Crystal  Space group  System  Theory  Remark  Result
monoclinic Ga2O3  -  (Fe_Ga + Si_Ga) complex  DFT-HSE06  shallow levels aren't counted  highest stable q 2 e; minimum stable charge 0 e
HfZrO4  Pc  Si on Hf's site next to Ta on Hf's site, an ordered alloy  DFT-HSE06  shallow levels aren't counted  highest stable q 2 e
hexagonal GaN  -  (Cd_Ga + Li_i) complex  DFT-HSE06  shallow levels aren't counted  highest stable q 1 e; minimum stable charge 0 e
alpha-quartz SiO2  P3221  As on Si's site next to a vacancy of Si  DFT-HSE06  As_Si–v_Si(+1) may not be converged; shallow levels aren't counted  highest stable q 1 e
ferroelectric orthorhombic HfO2  -  (La_Hf + Zr_Hf) complex  DFT-HSE06  the host may rearrange around La_Hf–Zr_Hf(+2); shallow levels aren't counted  highest stable q 2 e